Formula, Space group, Theory, Splitting of the top two valence bands [eV]
CsNa2NpO5, Immm, DFT (r2SCAN), 0.27
NaAlSn₂F₈, "P-1, #2", DFT (r2SCAN), 0.38
Ra₃SeS₂, "P-3m1, #164", r2SCAN+rVV10, 0.00
Ca₂YVO₆, "P2₁/c, #14", DFT (r2SCAN), 0.00
C₁₈H₁₄BrN, "P1, #1", r2SCAN+rVV10, 0.02
Na₂Ba₂UO₂S₄, "P-1, #2", DFT (r2SCAN), 0.05
Li₃Y₂ScS₆, "C2/m, #12", DFT (r2SCAN), 0.01
PbYInBr₆, "P-31c, #163", r2SCAN+rVV10, 0.00
Pb₃Si₂B₆O₁₆, "P-1, #2", DFT (r2SCAN), 0.15
C₃H₅CdNO₂S, "P2₁2₁2₁, #19", r2SCAN+rVV10, 0.00
Ca₂MgCrN₄, "Pmn2₁, #31", DFT (r2SCAN), 0.14
LiPaAsN, "P4/nmm, #129", DFT (r2SCAN), 0.00
CaZrF6, Cmme, DFT (r2SCAN), 0.05
RbHgAuSe₂, "P2/c, #13", r2SCAN+rVV10, 0.51
Li₂PoBr₆, "P-31m, #162", r2SCAN+rVV10, 0.13
orthorhombic perovskite NaTaO₃, "Pnma, #62", DFT (r2SCAN), 0.00
SrGaSbO, "P6₃mc, #186", DFT (r2SCAN), 0.00
C₂H₃N₃O₄SZn, "P-1, #2", r2SCAN+rVV10, 0.01
NaCaScF6, P42nm, DFT (r2SCAN), 0.00
C16H22N2O4S, P1, r2SCAN+rVV10, 0.95
AcAsO₃, "P2₁/m, #11", DFT (r2SCAN), 0.00
C7H15N3O5, P21, r2SCAN+rVV10, 0.00
CdMoPoO₆, "P-42₁m, #113", r2SCAN+rVV10, 0.01
YNbO4, C2/m, DFT (r2SCAN), 0.00
ordered In₀.₇₅Ga₀.₂₅P, "P-43m, #215", DFT (r2SCAN), 0.00
Ca₂MoN₃, "P-1, #2", DFT (r2SCAN), 1.47
TmAgTe₂, "P-3m1, #164", r2SCAN+rVV10, 0.00
CsInSnI₄, "I4mm, #107", r2SCAN+rVV10, 1.60
Na₃BaSr₂As₂P, "Amm2, #38", r2SCAN+rVV10, 0.18
Nb₃SI₃Br₃Cl, "P3m1, #156", r2SCAN+rVV10, 0.00
K₃PaO₄, "Cmmm, #65", DFT (r2SCAN), 0.48
CsBaPS4, Pnma, r2SCAN+rVV10, 0.00